Computed values

Calculations on CuPt$_2$ [I4/mmm, no. 139] with EAM (force field) yield a frequency of the lowest Γ-point optical mode (negative values denote imaginary frequencies) of 95.25 cm⁻¹.

With r2SCAN meta-GGA, we obtain for KAuC2 [P42/mmc] (+1.2% biaxial strain in the (001) plane) a frequency of the lowest Γ-point optical mode (negative values denote imaginary frequencies) of 24.90 cm⁻¹, a one-third of the trace of the high-frequency dielectric tensor of 3.855, a mean long-wavelength refractive index of 1.964 and a n$_e$ − n$_o$ of -0.324.

With rVV10, we obtain for sudovikovite (platinum(IV) selenide) (+2.25% shear strain between [11-20] and [0001]) a frequency of the lowest Γ-point optical mode (negative values denote imaginary frequencies) of 151.2 cm⁻¹.

Calculations on Pd$_5$CuTi$_2$ [I4/mmm, no. 139] with EAM (force field) yield a frequency of the lowest Γ-point optical mode (negative values denote imaginary frequencies) of 54.48 cm⁻¹.